Ga5As3Se3 [Pmm2]; HSE; κ_L along the highest-κ_L direction (BTE, HSE06, 300 K): 14.39 W/(m·K)
Ba2CaP2 [Cmc21, no. 36], temperature: 300; HSE; κ_L along the highest-κ_L direction (BTE, HSE06, 300 K): 2.19 W/(m·K); mean phonon thermal conductivity κ_ph at room temperature for isotopically pure material (Boltzmann transport, HSE06): 1.82 W/(m·K); τ_4ph⁻¹/τ_tot⁻¹ for heat-carrying phonons at room temperature (HSE06, Boltzmann equation): 6.7 %; phonon mean-free-path at a normalised accumulated thermal conductivity of 0.5 at room temperature (Peierls–Boltzmann equation, HSE06): 42.3 nm; lattice contribution to the a-axis thermal conductivity at room temperature (HSE06 + BTE): 2.19 W/(m·K); lattice thermal conductivity along the b axis at room temperature from the Boltzmann transport equation with HSE06: 1.58 W/(m·K)
LaSnF7 [P21/c, no. 14]; HSE; κ_L along the highest-κ_L direction (BTE, HSE06, 300 K): 1.88 W/(m·K)
famatinite In0.25Ga0.75As; HSE; κ_L along the highest-κ_L direction (BTE, HSE06, 300 K): 23.49 W/(m·K)